Computed values

We ran DFT-r2SCAN on NiSi on 6H-SiC(0001) and found that its γ_int is 1.93 J/m². When the Nb3In/diamond(110) interface is calculated with DFT-r2SCAN, the γ_int is 3.05 J/m². We ran DFT-r2SCAN on the NbC/F-terminated diamond(110) interface and found that its γ_int is -2.67 J/m². We ran DFT-r2SCAN on ZrIr3 on ZnO(000-1) and found that its γ_int is -0.01 J/m². When V on Si(110) is calculated with DFT-r2SCAN, the γ_int is 0.07 J/m². We ran DFT-r2SCAN on the PtAl2/3C-SiC(001) interface and found that its γ_int is 1.45 J/m². When the TaV2/AlP(001) interface is calculated with DFT-r2SCAN, the γ_int is 0.40 J/m². When the VIr3/AlN(10-10) interface is calculated with DFT-r2SCAN, the γ_int is 3.02 J/m². When the GdB2/3C-SiC(001) interface is calculated with DFT-r2SCAN, the γ_int is 1.83 J/m². We ran DFT-r2SCAN on the CuS2/O-terminated diamond(110) interface and found that its γ_int is 2.43 J/m². When Mg on GaSb(110) is calculated with DFT-r2SCAN, the γ_int is 0.0580 J/m². We ran DFT-r2SCAN on the Pd3Sn/4H-SiC(0001) interface and found that its γ_int is 0.95 J/m². When the CuAl/AlGaAs2(001) interface is calculated with DFT-r2SCAN, the γ_int is 0.96 J/m². We ran DFT-r2SCAN on the YZn/ZnO(000-1) interface and found that its γ_int is -4.44 J/m². When the CrB/InAs(110) interface is calculated with DFT-r2SCAN, the γ_int is 2.08 J/m². When the NiB/InGaP2(001) interface is calculated with DFT-r2SCAN, the γ_int is 0.72 J/m².